First-principles data

We ran r²SCAN+U on RbCoO2 in Ima2 and found that its total magnetic moment is 0.00 μB/formula unit. We ran DFT (r2SCAN) on Li2MgGeO4 in Pmn21 and found that its total spin moment is 0.00 μB per formula unit. When Ag2NiSnS4 in I-4 is calculated with DFT (LDA), the magnetic moment per formula unit is 0.00 μB. We ran hybrid DFT (HSE06) on Lu8Bi7TaO32 in No. 5 and found that its net moment m per formula unit is 0.00 μB. When CaMn3O6 in No. 14 is calculated with r²SCAN+U, the total magnetic moment is 0.00 μB/formula unit. When La2TiFeO6 in No. 123 is calculated with DFT-PBEsol (remark: another spin order may be lower), the magnetic moment is 3.18 μB/formula unit. We ran DFT-PBE on IrSiSb in No. 198 and found that its magnetic moment is 0.00 μB per formula unit. When Na2BaSi4 in No. 46 is calculated with hybrid DFT (HSE06), the magnetic moment per formula unit is 0.00 μB. We ran DFT (r2SCAN) on TaNiPt in No. 57 and found that its magnetic moment per formula unit is 0.00 μB. We ran DFT (r2SCAN) on Cr2TeSe in P-6m2 and found that its total magnetic moment is 8.0 μB per formula unit. When CrAl3 in No. 139 is calculated with r²SCAN+rVV10 (remark: not the ground state), the net magnetic moment is 2.07 μB/formula unit. We ran vdW-DF-cx on Mn2Co3PtNi2 in Cmmm (remark: another spin order may be lower) and found that its magnetic moment is 11.58 μB per formula unit. When Li5BO4 in No. 61 is calculated with DFT (r2SCAN), the net moment m per formula unit is 0.00 μB. When CoAu2AgSn4 in No. 10 is calculated with DFT-PBEsol, the magnetic moment is 0.39 μB/formula unit. We ran r²SCAN+U on KBiCrOsO6 in R3 and found that its net magnetic moment is 0.00 μB per formula unit. When Ba2AmRuO6 in No. 225 is calculated with DFT (r2SCAN), the total magnetization is 3.0 μB per formula unit.